Q: What does r²SCAN give for C-doped Pt at 700 K?
A: The strongest segregation energy is -0.978 eV and the volume increase per atom of solute in solid solution is 11.180 Å^3.